Simulation summary

[r2SCAN+rVV10] monolayer ZrNCl contacted by Fe(110): unrelaxed work of adhesion = 0.428 J/m², interfacial separation d_int = 2.87 angstrom, contact work function = 5.09 eV, vacuum level (VL) shift due to the added sheet = -0.395 eV
[DFT-r2SCAN] ordered AgIn0.5Ga0.5Se2 (space group I-42m): lowest zone-center optical phonon frequency (negative if imaginary) = 32.93 1/cm, orientation-averaged phonon thermal conductivity at 300 K = 1.062 W/(m·K), in-plane (⊥ c) lattice thermal conductivity at 300 K = 1.184 W/(m·K), mean κ_lat of the monoisotopic crystal at T = 300 K = 1.067 W/(m·K)
[DFT-r2SCAN] Ti3Au2Al (space group P4/mmm): mean Ti Bader volume = 11.7 Å³, mean Au Bader volume = 22.5 Å³, mean Al Bader volume = 19.9 Å³
[DFT-r2SCAN] In4AlP5 (space group Imm2): electron effective mass = 0.11 m0
[DFT-r2SCAN] Ag2Br2F (space group Pnma): 4d-projected local density of states at the Fermi level per eV per silver atom = 0.68, 4p-projected local density of states at the Fermi level per eV per bromine atom = 0.77, 2p-projected local density of states at the Fermi level per eV per fluorine atom = 0.36
[r2SCAN with HSE06 band edges] titanite-type TaAlCaO5, Mg substituting for Al (Mg(Al)): 300 K emission peak width (FWHM) for capture of a CBM electron by the 0 charge state = 0.78 eV
[PET-OMAD-S+D3(BJ) (machine-learned potential)] N3SO2F (space group Cc), at 1.5 GPa: lowest zone-center optical phonon frequency (negative if imaginary) = 53.63 1/cm
[DFT-r2SCAN] Y2MnS4 (space group Cmc21), (100) surface, ending in Y2MnS4 over Y2MnS4: theoretical band gap energy at the crystal face = 1.11 eV
[r2SCAN shifted to the HSE06 gap] YCuS2 (space group Pnma): real part of the refractive index for E ∥ a at 589 nm = 2.66, RI at 589 nm (along b) = 2.82, refractive index along the c axis at 589 nm = 2.85
[DFT-r2SCAN] In2Hf4BN (space group P-3m1): reflectivity (450 nm) = 48 %, reflectivity (550 nm) = 53 %, reflectivity (633 nm) = 54 %, reflectivity (650 nm) = 54 %
[r2SCAN+rVV10] MnBiSe2Br (space group Pnma): normalized first moment of the occupied Se 4p projected density of states about the VBM = -2.57 eV, Br 4p electron count per atom (filled states) = 5.6, normalized first moment of the occupied Br 4p projected density of states about the VBM = -2.91 eV
[DFT-PBEsol] GdPdSb, (10-10) film, about 8 Å thick, with Pt for the outermost Pd: density of states within about 0.2 eV of the Fermi energy = 1.151 states/eV per atom, degree of spin polarisation around E_F = -54.45 %, largest atomic spin magnetic moment = 6.996 μB
[r2SCAN+rVV10] orthorhombic Si2N2O(110) covered by rhombohedral RbLuS2(10-14): ideal work of separation (W_sep) = 1.14 J/m², shortest distance across the interface = 2.17 angstrom, interface dipole = -1.79 eV
[r2SCAN+rVV10] chromium antimony triselenide (space group P21/m), T/K = 300: median mean free path of heat-carrying phonons = 64 nm, median velocity of the phonons responsible for heat conduction = 2.0 km/s, median τ of heat-carrying phonons = 27 ps
[SOGGA] Fe5Ge (space group P-3m1), neutral Fe vacancy (next to 11 Fe and 3 Ge), 36-atom cell, Fe-rich (remark: doubtful: it includes the strain energy of another functional's geometry): defect formation enthalpy ΔH_f = 1.55 eV
[r2SCAN+rVV10] cubic Cu3TaSe4(100) covered by hexagonal NbAu2(11-20) (remark: this method failed a lab check: work of separation): ideal work of separation (W_sep) = 1.07 J/m²